Q: What does r²SCAN give for VNiOs2 (Cmcm)?
A: The volume of the unit cell is 205.3 Å³ and the number of formula units Z is 4.

Q: What does r²SCAN give for SeSn2Te3Zn2 (No. 166)?
A: The unit cell volume (hexagonal axes) is 631.5 Å³, the number of formula units Z is 3 and the volume per atom is 26.31 Å³.

Task: estimate the OFR2 result for A15 Ta.
Answer: unit cell volume (8 atoms) 146.0 Å³ and volume per atom 18.25 Å³

Q: What does HSE give for Pb7SnTe8 (Fm-3m)?
A: The volume of the conventional unit cell is 2192 Å³, the number of formula units Z is 4 and the volume per atom is 34.25 Å³.

Task: estimate the PBE+D3(BJ) result for AgInO6P2 (No. 5).
Answer: unit-cell volume 262.3 Å³, number of formula units Z 2 and volume per atom 13.12 Å³

Q: What does PET-OMAD-S (machine-learned potential) give for Ba2Sr3Pd (C2/m)?
A: The volume of the conventional unit cell (12 atoms) is 568.3 Å³.

Task: estimate the r2SCAN+rVV10 result for AsAuSnTe3 (No. 11).
Answer: unit cell volume (Z = 2) 334.6 Å³

Task: estimate the r²SCAN result for Bi2Pd4Sr (No. 136).
Answer: unit cell volume 300.3 Å³ and number of atoms in the cell 14

Q: What does DFT-LDA give for Al4As3Bi3In2 (No. 156)?
A: The conventional cell volume is 343.9 Å³ and the number of atoms in the cell is 12.

Task: estimate the PET-OMat-S (machine-learned potential) result for NbSi4TaV2 (No. 47).
Answer: unit cell volume 116.0 Å³, number of atoms in the cell 8 and volume per atom 14.50 Å³

Task: estimate the GGA-PBE result for Al3P2N (P3m1).
Answer: conventional cell volume (Z = 1) 104.4 Å³

Q: What does GGA-PBE give for half-Heusler AuSnY?
A: The cell volume is 306.1 Å³, the number of atoms in the cell is 12 and the volume per atom is 25.51 Å³.

Q: What does r2SCAN+rVV10 give for PdPt2S6 (No. 156)?
A: The unit-cell volume is 170.8 Å³ and the number of formula units Z is 1.

Q: What does r2SCAN+rVV10 give for BaCd2 (No. 227)?
A: The volume of the conventional unit cell (24 atoms) is 711.4 Å³.

Q: What does PET-MAD-S 1.6 (machine-learned potential) give for I6PbRb2Sn (No. 123)?
A: The conventional cell volume (Z = 1) is 491.7 Å³ and the volume per atom is 49.17 Å³.

Q: What does optB86b-vdW give for beta-As2Te3 (No. 166)?
A: The volume of the unit cell (hexagonal axes, 15 atoms) is 421.6 Å³.